DFT results

[r2SCAN+rVV10] Rb2SiOS2 [C2/m]: field gradient Vzz (Si) = 3.46 ×10²¹ V/m², field gradient's asymmetry (Si) = 0.19, field gradient Vzz (O) = 6.25 ×10²¹ V/m², field gradient's asymmetry (O) = 0.94, quadrupole coupling size (O) = 3.87 MHz, highest NQR line (O) = 1.03 MHz
[HSE06] 1:2 ordered perovskite Ba3CaNb2O9: computed least direct gap = 4.43 eV, computed band gap with spin-orbit coupling = 4.29 eV
[r2SCAN+U] RbNa2TiF6 [Pnnm, no. 58]: distance to the next valence band of its spin = 0.00 eV
[r2SCAN+rVV10] AgGa5Se8 [P-42m, no. 111]: energy above hull = 6 meV/atom, cohesive energy = 3.49 eV/atom, density = 5.28 g/cm³
[r2SCAN with HSE06 band edges] Ag4SiO4 [P42/n, no. 86], silicon self-interstitial, host decomposition products as atomic reservoirs (remark: further charges may be stable): formation energy with Fermi level in mid gap = 7.11 eV
[r2SCAN] ScCrMnC2 [C2/m, no. 12]: mean Bader basin volume (Sc) = 10.5 Å³, mean Bader basin volume (Cr) = 10.4 Å³, mean Bader basin volume (Mn) = 9.7 Å³, mean Bader basin volume (C) = 13.0 Å³
[r2SCAN] CrPd14Cu [P4/mmm, no. 123]: magnetic moment = 0.05 μB/atom
[r2SCAN+U] NiTaO4 [I41md, no. 109]: electron density of states mass = 9.3 m_e, effective density of conduction states at 300 K = 7.1e+20 per cm³, distance to the next conduction band of its spin = 0.00 eV, distance to the conduction bottom of the other spin = 1.89 eV, hole mass = 2.1 m_e, hole density of states mass = 1.5 m_e
[HSE06] Cs2Sn5Si3B16N16F24 [P1, no. 1]: volume = 15.9 Å³/atom
[r2SCAN] ThAgPO [P4/nmm, no. 129]: density = 9.20 g/cm³, energy above competing phases = -11 meV/atom, cohesive energy = 5.82 eV/atom
[r2SCAN] CuMnVS4 [Imma, no. 74], T/K = 300: median free path (heat carriers) = 120 nm, median speed (heat carriers) = 3.0 km/s, median lifetime (heat carriers) = 30 ps
[HSE06] orthorhombic Si2N2O, magnesium interstitial migration, doubly positive (remark: this method missed its lab check): migration barrier (along [0 0 1]) = 0.58 eV